| Compound | Symmetry | Method | Result |
|---|---|---|---|
| Ba5Ag6 | Cmmm | DFT (r2SCAN) | Ba 5p orbital occupancy per atom 6.0; mean energy of the filled barium 5p states measured from the Fermi level -14.42 eV; Ag 4d orbital occupancy per atom 9.9; mean energy of the filled silver 4d states measured from the Fermi level -4.92 eV |
| C10H8CoN2S2 | C2/c | r2SCAN+rVV10 | C 2p orbital occupancy per atom 2.7; normalized first moment of the occupied C 2p projected density of states about the VBM -5.68 eV; S 3p orbital occupancy per atom 4.4; normalized first moment of the occupied S 3p projected density of states about the VBM -2.52 eV |
| intermetallic CoZn | P4/nmm | DFT (r2SCAN) | Co 3d orbital occupancy per atom 7.8; mean energy of the filled cobalt 3d states measured from the Fermi level -2.87 eV; Zn 3d orbital occupancy per atom 10; mean energy of the filled zinc 3d states measured from the Fermi level -7.79 eV |
| barium bismuth ruthenium oxide Ba2BiRuO6 | P63/mmc | DFT (r2SCAN) | Ba 5p orbital occupancy per atom 5.9; normalized first moment of the occupied Ba 5p projected density of states about the VBM -13.08 eV; Bi 6s orbital occupancy per atom 1.6; normalized first moment of the occupied Bi 6s projected density of states about the VBM -8.51 eV; Bi 6p orbital occupancy per atom 1.3; normalized first moment of the occupied Bi 6p projected density of states about the VBM -5.20 eV |
| intermetallic Rh5Zn6Ga | Immm | DFT (r2SCAN) | Rh 4d orbital occupancy per atom 8.8; mean energy of the filled rhodium 4d states measured from the Fermi level -2.28 eV; Zn 3d orbital occupancy per atom 10; mean energy of the filled zinc 3d states measured from the Fermi level -7.16 eV; Ga 4s orbital occupancy per atom 1.4; mean energy of the filled gallium 4s states measured from the Fermi level -7.32 eV |
| C6H13Cl2NO2PtS | P-1 | r2SCAN+rVV10 | N 2p orbital occupancy per atom 3.3; normalized first moment of the occupied N 2p projected density of states about the VBM -6.41 eV; H 1s orbital occupancy per atom 0.6; normalized first moment of the occupied H 1s projected density of states about the VBM -5.39 eV; Pt 5d orbital occupancy per atom 8.6; normalized first moment of the occupied Pt 5d projected density of states about the VBM -1.74 eV |
| rubidium cerium scandium selenide Rb2CeSc2Se6 | C2/m | r2SCAN+rVV10 | Se 4p orbital occupancy per atom 4.8; normalized first moment of the occupied Se 4p projected density of states about the VBM -1.55 eV |
| Cs3OsO5 | Cmcm | DFT (r2SCAN) | Cs 5p orbital occupancy per atom 5.9; normalized first moment of the occupied Cs 5p projected density of states about the VBM -8.87 eV; Os 5d orbital occupancy per atom 4.9; normalized first moment of the occupied Os 5d projected density of states about the VBM -6.65 eV; O 2p orbital occupancy per atom 4.9; normalized first moment of the occupied O 2p projected density of states about the VBM -3.86 eV |
| bismuth antimonide BiSb2 | Cm | r2SCAN+rVV10 | Sb 5p orbital occupancy per atom 3.2; mean energy of the filled antimony 5p states measured from the Fermi level -3.07 eV |
| BiSb2As | R3m | r2SCAN+rVV10 | Bi 6s orbital occupancy per atom 1.9; mean energy of the filled bismuth 6s states measured from the Fermi level -11.11 eV; Bi 6p orbital occupancy per atom 3.1; mean energy of the filled bismuth 6p states measured from the Fermi level -3.04 eV; Sb 5s orbital occupancy per atom 1.8; mean energy of the filled antimony 5s states measured from the Fermi level -9.28 eV |
| intermetallic MoNi12In3 | P4/mmm | DFT (r2SCAN) | In 5p orbital occupancy per atom 2.5; mean energy of the filled indium 5p states measured from the Fermi level -4.10 eV |
| palladium tin selenide PdSnSe | Pca21 | DFT (r2SCAN) | Pd 4d orbital occupancy per atom 9.1; mean energy of the filled palladium 4d states measured from the Fermi level -3.35 eV; Sn 5s orbital occupancy per atom 1.5; mean energy of the filled tin 5s states measured from the Fermi level -7.06 eV; Sn 5p orbital occupancy per atom 2.2; mean energy of the filled tin 5p states measured from the Fermi level -3.15 eV |